Simulation summary

compound  symmetry  system  theory  result
RhTi  P4/mmm, #123  +1% isotropic strain within the (001) plane  CHGNet 0.3.0 (machine-learned potential)  energy relative to the unstrained cell 0.476 meV/atom; mean in-plane stress, positive in tension 0.433 GPa
NaFeInF6  P42nm  -  r²SCAN+U  energy above hull 1 meV/atom; density 4.23 g/cm³